monoclinic Al1 As2 Ga1 [P21/m], fixed GaAlP2 cell
functional: r²SCAN
nearest-neighbor distance averaged over all atoms: 2.373 Å
avg. NN distance at the As site (4 neighbors): 2.374 Å

orthorhombic germanium disulphide (100) surface [Fdd2], film 11.9 angstroms in thickness
functional: r²SCAN
nearest-neighbor distance averaged over all atoms: 2.210 Å
slab thickness between the outermost nuclei: 12.53 Å
minimum nearest-neighbour distance: 2.062 Å

rhombohedral Ag1 Pt4 (10-11) surface [R-3m], film 9.5 angstroms in thickness
functional: r²SCAN
nearest-neighbor distance averaged over all atoms: 2.700 Å
slab thickness between the outermost nuclei: 8.630 Å
minimum nearest-neighbour distance: 2.657 Å

hexagonal Ag2 Lu1 [P6/mmm], fixed LuIn2 cell
functional: r²SCAN
nearest-neighbor distance averaged over all atoms: 3.028 Å
avg. NN distance at the Ag site (3 neighbors): 2.877 Å

rhombohedral Hf4 La1 O14 Y3 [R-3m], (0001) in-plane biaxial strain of -1.5%, no out-of-plane cell relaxation
functional: HSE
nearest-neighbor distance averaged over all atoms: 2.096 Å
shortest center-to-vertex distance in the Y coordination polyhedron: 2.213 Å
distance from Y to its farthest first-shell neighbor: 2.500 Å

rhombohedral thallium bismuth disulfide [R3m], fixed TlBiSe2 cell
functional: HSE
nearest-neighbor distance averaged over all atoms: 2.911 Å
mean distance between the S site and its first-shell neighbors: 2.946 Å

HfZr2Zn3 [P4/mmm], (110) surface, 11.6 Å film
functional: r²SCAN
nearest-neighbor distance averaged over all atoms: 2.851 Å
slab thickness between the outermost nuclei: 9.403 Å
minimum nearest-neighbour distance: 2.821 Å

Mn3Fe4 [I4/mmm], (101) surface, 8.2 Å film
functional: r²SCAN
nearest-neighbor distance averaged over all atoms: 2.495 Å
slab thickness between the outermost nuclei: 8.824 Å
minimum nearest-neighbour distance: 2.343 Å

trigonal Pt3 Se7 Te1 Zr1 [P3m1], uniaxial [11-20] strain of +3%, laterally clamped
functional: r²SCAN+D3(BJ)
nearest-neighbor distance averaged over all atoms: 2.578 Å
shortest center-to-vertex distance in the Se coordination polyhedron: 2.520 Å
distance from Se to its farthest first-shell neighbor: 2.714 Å

orthorhombic Ca1 N3 Ti2 (010) surface [Immm], film 4.1 angstroms in thickness
functional: r²SCAN
nearest-neighbor distance averaged over all atoms: 2.023 Å
slab thickness between the outermost nuclei: 2.223 Å
minimum nearest-neighbour distance: 1.902 Å

TiNbVIr, (110) film, about 13 Å thick, with Co for the outermost Ir
functional: GGA-PBEsol
nearest-neighbor distance averaged over all atoms: 2.548 Å
thickness t measured between outermost atomic centres: 11.00 Å
nearest-neighbour distance from a substitution site to the rest of the slab: 2.386 Å

tetragonal Ag1 Ga2 Ge1 [P4/mmm], fixed MgGa2Ge cell
functional: GGA-PBEsol
nearest-neighbor distance averaged over all atoms: 2.916 Å
avg. NN distance at the Ag site (12 neighbors): 2.942 Å

As2O3 [C2], sheet, 1 layer
functional: HSE06+D3
nearest-neighbor distance averaged over all atoms: 1.776 Å
thickness t measured between outermost atomic centres: 1.620 Å
lattice constant a: 4.555 Å
unit-cell parameter b: 8.589 Å

cubic Ba1 Pb1 Pt1 [P213], fixed BaPtGe cell
functional: r²SCAN
nearest-neighbor distance averaged over all atoms: 2.741 Å
avg. NN distance at the Pb site (3 neighbors): 2.537 Å

rhombohedral manganese ditelluride [R-3m], (0001) in-plane biaxial strain of -2.4%, no out-of-plane cell relaxation
functional: rev-vdW-DF2
nearest-neighbor distance averaged over all atoms: 2.636 Å
shortest center-to-vertex distance in the Mn coordination polyhedron: 2.632 Å
distance from Mn to its farthest first-shell neighbor: 2.646 Å

Hf2Pt2S6TeSe [P1], on the lattice of Ti2Pt2S6TeSe
functional: r²SCAN+D3(BJ)
nearest-neighbor distance averaged over all atoms: 2.433 Å
mean distance between the Hf site and its first-shell neighbors: 2.518 Å

Tm2O2Se [P-3m1], on the lattice of Tm2O2S
functional: GGA-PBEsol
nearest-neighbor distance averaged over all atoms: 2.323 Å
avg. NN distance at the Se site (6 neighbors): 2.847 Å

rhombohedral Ga5 N3 P2 [R3m], (0001) in-plane biaxial strain of +3%, no out-of-plane cell relaxation
functional: r²SCAN
nearest-neighbor distance averaged over all atoms: 2.068 Å
shortest center-to-vertex distance in the Ga coordination polyhedron: 1.955 Å
distance from Ga to its farthest first-shell neighbor: 2.345 Å

monoclinic C4 Hf2 Sc1 V1 [P2/m], (010) in-plane biaxial strain of -4.5%, no out-of-plane cell relaxation
functional: r²SCAN
nearest-neighbor distance averaged over all atoms: 2.127 Å
shortest center-to-vertex distance in the C coordination polyhedron: 2.064 Å
distance from C to its farthest first-shell neighbor: 2.271 Å

tetragonal dizirconium silicide (100) surface [I4/mmm], film 3.9 angstroms in thickness
functional: r²SCAN
nearest-neighbor distance averaged over all atoms: 2.669 Å
slab thickness between the outermost nuclei: 2.297 Å
minimum nearest-neighbour distance: 2.622 Å

orthorhombic O7 Sn2 Sr3 [Cmmm], fixed Ba3Sn2O7 cell
functional: r²SCAN
nearest-neighbor distance averaged over all atoms: 2.221 Å
mean distance between the Sr site and its first-shell neighbors: 2.851 Å

trigonal Co1 Nb2 [P-3m1], fixed Nb2Ru cell
functional: r²SCAN
nearest-neighbor distance averaged over all atoms: 2.718 Å
avg. NN distance at the Co site (8 neighbors): 2.764 Å

tetragonal Al1 Mg2 Na1 Se4 [I-42m], fixed Mg2AgAlSe4 cell
functional: GGA-PBEsol
nearest-neighbor distance averaged over all atoms: 2.457 Å
avg. NN distance at the Na site (4 neighbors): 2.718 Å

orthorhombic Ca3 Zn1 (100) surface [Pnma], film 7.9 angstroms in thickness
functional: r²SCAN
nearest-neighbor distance averaged over all atoms: 3.200 Å
slab thickness between the outermost nuclei: 6.189 Å
minimum nearest-neighbour distance: 3.183 Å

CsOsF6 [R-3m], on the lattice of FrOsF6
functional: HSE
nearest-neighbor distance averaged over all atoms: 2.055 Å

tetragonal Mg2 P4 Si1 Sn1 (100) surface [I-4], film 8.7 angstroms in thickness
functional: HSE
nearest-neighbor distance averaged over all atoms: 2.350 Å
slab thickness between the outermost nuclei: 8.610 Å
minimum nearest-neighbour distance: 2.236 Å

rhombohedral In2 Pt3 S2 [R-3m], fixed Rh3In2S2 cell
functional: r²SCAN
nearest-neighbor distance averaged over all atoms: 2.476 Å
avg. NN distance at the Pt site (2 neighbors): 2.345 Å

tetragonal As1 Cu2 Sb1 Sr1 (100) surface [P4/nmm], film 6.6 angstroms in thickness
functional: r²SCAN
nearest-neighbor distance averaged over all atoms: 2.655 Å
slab thickness between the outermost nuclei: 4.840 Å
minimum nearest-neighbour distance: 2.441 Å

Heusler TiFe2Ge, fixed TiFe2Si cell
functional: r²SCAN
nearest-neighbor distance averaged over all atoms: 2.444 Å
avg. NN distance at the Ge site (8 neighbors): 2.444 Å

rhombohedral Be2 Mg1 S5 Zn2 [R3m], (10-10) in-plane biaxial strain of -3%, no out-of-plane cell relaxation
functional: HSE
nearest-neighbor distance averaged over all atoms: 2.172 Å
shortest center-to-vertex distance in the Be coordination polyhedron: 2.040 Å
distance from Be to its farthest first-shell neighbor: 2.209 Å

YNiSn2 [Cmcm], on the lattice of YNiGe2
functional: r²SCAN
nearest-neighbor distance averaged over all atoms: 2.479 Å
mean distance between the Sn site and its first-shell neighbors: 2.401 Å

monoclinic strontium metavanadate (110) surface [C2/m], film 6.7 angstroms in thickness
functional: r²SCAN
nearest-neighbor distance averaged over all atoms: 1.768 Å
slab thickness between the outermost nuclei: 5.191 Å
minimum nearest-neighbour distance: 1.618 Å